MoIr3 on ZnO(10-10) was studied in r²SCAN, where its interfacial energy per unit area (γ_int) equals 2.21 J m⁻². orthorhombic ruthenium sesquisilicide was studied in HSE06 + spin-orbit coupling, where its intrinsic σ/τ along the a axis at 600 K equals 8.4e-05 ×10¹⁸ per Ω m s, its intrinsic σ/τ along the a axis at 900 K equals 0.0049 ×10¹⁸ per Ω m s, its undoped electrical conductivity over relaxation time along the b axis at 600 K equals 0.00023 ×10¹⁸ per Ω m s, its undoped electrical conductivity over relaxation time along the b axis at 900 K equals 0.014 ×10¹⁸ per Ω m s, its intrinsic c-axis conductivity per unit relaxation time (σc/τ) at T = 600 K equals 0.00014 ×10¹⁸ per Ω m s and its intrinsic c-axis conductivity per unit relaxation time (σc/τ) at T = 900 K equals 0.0084 ×10¹⁸ per Ω m s. A (110) slab of pyrochlore yttrium iridate (terminated by 2 O, with YIr beneath and, on the other side, YIrO₃-terminated, with 2 O beneath) was studied in r²SCAN, where its average surface formation energy equals 1.81 J m⁻² and its mean surface stress (fxx + fyy)/2 (tension positive) equals 0.8 N/m. Negative charge carriers (e⁻) in Ba₂YAuO₆ [Fm3̄m] was studied in HSE06 + spin-orbit coupling, where its largest ratio of power factor to scattering time at 300 K equals 38 ×10¹⁰ W/(m K² s), its largest ratio of power factor to scattering time at 600 K equals 84 ×10¹⁰ W/(m K² s) and its largest ratio of power factor to scattering time at 900 K equals 120 ×10¹⁰ W/(m K² s). CuMgO₂ [I4₁/amd] (at 600 K) was studied in r²SCAN, where its κL along a in a single 100 nm grain equals 7.7 W/mK, its κL along b in a single 100 nm grain equals 7.7 W/mK and its single-grain lattice thermal conductivity κl (c axis, 100 nm grain) equals 2.9 W/mK. LaCuP [P6₃/mmc] (on the lattice of LaRhP) was studied in HSE06, where its calculated band-gap energy equals 0.00 eV. Within r²SCAN, LaIrAl [Pnma] is found to have an elastic constant C11 of 168 GPa, an elastic constant C12 of 55.8 GPa, an elastic constant C13 of 83.6 GPa, an elastic constant C22 of 151 GPa, an elastic constant C23 of 60.6 GPa and an elastic constant C33 of 134 GPa. C₂₆H₂₆F₆N₈O₆Si [P1̄] was studied in r²SCAN+rVV10 shifted to the HSE06 gap, where its 589 nm refractive index along an indicatrix axis inclined at 25° to b equals 1.64, its refractive index at 589 nm in a direction 51° from the a axis equals 1.76 and its n at 589 nm along the indicatrix axis 29° from the crystallographic c axis equals 2.23. YPtZn₃ [Cmcm] was studied in r²SCAN, where its plasma frequency equals 5.60 eV, its square root of the mean-square Fermi velocity equals 6.63 ×10⁵ m/s, its ρ0λ product equals 11.0 ×10⁻¹⁶ Ω m², its minimum plasma frequency equals 5.16 eV, its maximum plasma frequency equals 5.91 eV and its ρ0λ along the best axis equals 9.88 ×10⁻¹⁶ Ω m². Within r²SCAN, GaGeF₅ [Immm] is found to have a mean Bader effective charge QB of Ga of 2.22 e, a mean Bader effective charge QB of Ge of 1.62 e and a mean Bader effective charge QB of F of -0.77 e. LaScSb [P4/nmm] was studied in r²SCAN+rVV10, where its reflectance trough wavelength equals 540 nm and its reflectance R(λ_dip) equals 33 %. HfPd₆Zn [P4/mmm] was studied in PBEsol, where its minimum optical phonon frequency ω_min at the Γ point (imaginary modes negative) equals 104.1 cm-1.